With r²SCAN, we obtain for Sr5Si6 in Cmmm an E_above_hull of 10 meV per atom, a cohesion energy of 3.87 eV atom⁻¹, a DOS at E_F of 0.49 per eV per atom, a γ_bare of 12.5 mJ/(mol K²) and a mass density of 3.48 g/cm³.

With r²SCAN, we obtain for FePd4ZnGa2 in P4/mmm an E_above_hull of 71 meV per atom, a cohesion energy of 4.01 eV atom⁻¹, a DOS at E_F of 0.41 per eV per atom, a γ_bare of 7.76 mJ/(mol K²) and a mass density of 10.06 g/cm³.